Simulation summary

Nb3Mn3Si2B [P-62m] was studied in r²SCAN, where its unit-cell volume (9 atoms) equals 120.3 Å³.
GaAlAsN [Pmc21] was studied in PET-OMAD-S (machine-learned potential), where its volume of the unit cell equals 127.4 Å³ and its number of atoms in the cell equals 8.
Within HSE, La2ScAlO6 [C2/m] is found to have a unit cell volume (20 atoms) of 239.9 Å³.
Within r²SCAN, MgY2CoO6 [R-3] is found to have a cell volume (hexagonal axes, Z = 3) of 317.7 Å³.
Y2MgAl3 [R-3m] was studied in r²SCAN, where its unit-cell volume (hexagonal axes, 18 atoms) equals 384.5 Å³.
Within GGA-PBEsol, CaZnSeTe [R3m] is found to have a unit-cell volume (hexagonal axes, Z = 3) of 377.4 Å³ and a volume per atom of 31.45 Å³.
Within r²SCAN, Ti4Co7Si4 [R3m] is found to have a cell volume V (hexagonal axes) of 543.6 Å³, a number of atoms in the cell of 45 and a volume per atom of 12.08 Å³.
Within r²SCAN, CaZrO3 [Cmcm] is found to have a volume of the conventional unit cell (Z = 4) of 252.7 Å³.
SrNbAsO6 [P312] was studied in GGA-PBE, where its unit cell volume equals 125.8 Å³ and its number of formula units Z equals 1.
Within r²SCAN+rVV10, Mg3(PO4)2·8H2O [C2/c] is found to have a cell volume V of 1218 Å³ and a number of formula units Z of 4.
Within r²SCAN, SmPd5Ag4 [Cmmm] is found to have a conventional cell volume (20 atoms) of 339.6 Å³.
Within GGA-PBEsol, GaAl2PSb2 [P3m1] is found to have a cell volume of 156.5 Å³ and a number of formula units Z of 1.
Within r²SCAN+D4, SbAs2S3I3 [P21] is found to have a unit cell volume of 570.2 Å³ and a number of atoms in the cell of 18.
Ba2Mg4SbAsBi2 [Cm] was studied in GAM, where its unit-cell volume equals 683.8 Å³, its number of formula units Z equals 2 and its volume per atom equals 34.19 Å³.
Within HSE, YAG (Y3Al5O12) [Ia-3d] is found to have a cell volume V (Z = 8) of 1726 Å³.
Within r²SCAN, Cs2HfBr3I3 [R3m] is found to have a unit-cell volume (hexagonal axes) of 1128 Å³ and a number of formula units Z of 3.
HoSbO4 [P21/c] was studied in r²SCAN, where its unit-cell volume equals 295.9 Å³ and its number of atoms in the cell equals 24.
Ta3Mo2Se2 [I4/mmm] was studied in vdW-DF3-opt2, where its conventional cell volume (14 atoms) equals 254.4 Å³ and its volume per atom equals 18.17 Å³.
K3Zr(SO4)3F [R3] was studied in HSE, where its cell volume (hexagonal axes, 60 atoms) equals 904.8 Å³.
ScInN2 [Cm] was studied in HISS, where its conventional cell volume equals 234.0 Å³, its number of formula units Z equals 4 and its volume per atom equals 14.62 Å³.
KGaGe [P63/mmc] was studied in r²SCAN+rVV10, where its volume of the unit cell equals 164.2 Å³, its number of atoms in the cell equals 6 and its volume per atom equals 27.36 Å³.
Within HSEsol, KIBr2 [R-3m] is found to have a volume of the conventional unit cell (hexagonal axes, Z = 3) of 424.5 Å³.
Zn2LaInSi [I4mm] was studied in PET-OMat-S (machine-learned potential), where its conventional cell volume equals 211.6 Å³ and its number of atoms in the cell equals 10.
Within r²SCAN, BaCuAgO2 [C2/c] is found to have a unit cell volume (Z = 4) of 349.5 Å³.
Sc3V7C8 [R-3m] was studied in r²SCAN, where its unit cell volume (hexagonal axes) equals 576.7 Å³, its number of atoms in the cell equals 54 and its volume per atom equals 10.68 Å³.
wurtzite AlN [P63mc] was studied in GGA-PBEsol, where its volume of the conventional unit cell equals 41.92 Å³, its number of formula units Z equals 2 and its volume per atom equals 10.48 Å³.
Within r²SCAN, BaLaNiRuO6 [I-4] is found to have a cell volume (Z = 2) of 250.0 Å³ and a volume per atom of 12.50 Å³.
NbTaN2 [P-3m1] was studied in GGA-PBE, where its unit cell volume equals 43.67 Å³, its number of formula units Z equals 1 and its volume per atom equals 10.92 Å³.
Within GGA-PBE, K4ZnP2 [R-3m] is found to have a unit-cell volume (hexagonal axes, Z = 3) of 733.3 Å³.
AuBr [Fm-3m] was studied in optB88-vdW, where its conventional cell volume equals 197.9 Å³, its number of atoms in the cell equals 8 and its volume per atom equals 24.74 Å³.
Sc2Bi2AsCl [P3m1] was studied in r²SCAN+D3(BJ), where its unit cell volume (12 atoms) equals 315.3 Å³.
Within rev-vdW-DF2, Sn3Br4I2 [P-3m1] is found to have a cell volume V (Z = 1) of 327.7 Å³ and a volume per atom of 36.42 Å³.